DFT results

| Crystal | Symmetry | Case | Functional | Remark | Result |
|---|---|---|---|---|---|
| Si2Te | Cmcm, #63 | mobile electrons | r2SCAN + SOC | The undoped crystal's own electrons and holes change the coefficient by 10 μV/K or more up to 10²⁰ per cm³ at 300 K, up to 10²⁰ at 600 K and up to 10²¹ at 900 K, and the second set's often at heavier doping and lower temperature too. Those values, of which some even have their sign reversed, hang on the overlap, and on giving electrons and holes the same relaxation time. r2SCAN can close a real gap. HSE06 gives these bands a gap of 0.05 eV | Seebeck coefficient (1e+18 cm⁻³ doping, 300 K) 11 μV/K; Seebeck coefficient (1e+20 cm⁻³ doping, 300 K) -24 μV/K; Seebeck coefficient (1e+21 cm⁻³ doping, 300 K) -46 μV/K |
| SnSe5 | C2/m, #12 | mobile electrons | r2SCAN + SOC | The undoped crystal's own electrons and holes change the coefficient by 10 μV/K or more up to 10¹⁸ per cm³ at 600 K and up to 10¹⁹ at 900 K, and the second set's often at heavier doping and lower temperature too. Those values hang on the gap, and on giving electrons and holes the same relaxation time. r2SCAN usually makes a gap too narrow. HSE06 gives these bands a gap of 0.76 eV | Seebeck coefficient (1e+18 cm⁻³ doping, 300 K) -409 μV/K; Seebeck coefficient (1e+19 cm⁻³ doping, 300 K) -219 μV/K; Seebeck coefficient (1e+20 cm⁻³ doping, 300 K) -84 μV/K; Seebeck coefficient (1e+21 cm⁻³ doping, 300 K) -28 μV/K |
| Li4TiO4 | Cmcm, #63 | mobile electrons | r2SCAN + SOC | The electrons are so heavy that they may hop rather than move in bands, which the calculation assumes | Seebeck coefficient (1e+18 cm⁻³ doping, 300 K) -759 μV/K; Seebeck coefficient (1e+19 cm⁻³ doping, 300 K) -561 μV/K; Seebeck coefficient (1e+20 cm⁻³ doping, 300 K) -363 μV/K; Seebeck coefficient (1e+21 cm⁻³ doping, 300 K) -167 μV/K |
| Ba2Sb2O2Se3 | C2/m, #12 | p-type transport | r2SCAN + SOC | The undoped crystal's own electrons and holes change the coefficient by 10 μV/K or more up to 10¹⁸ per cm³ at 900 K, and the second set's often at heavier doping and lower temperature too. Those values hang on the gap, and on giving electrons and holes the same relaxation time. r2SCAN usually makes a gap too narrow. HSE06 gives these bands a gap of 1.39 eV | Seebeck coefficient (1e+18 cm⁻³ doping, 300 K) 469 μV/K; Seebeck coefficient (1e+19 cm⁻³ doping, 300 K) 278 μV/K; Seebeck coefficient (1e+20 cm⁻³ doping, 300 K) 129 μV/K; Seebeck coefficient (1e+21 cm⁻³ doping, 300 K) 41 μV/K |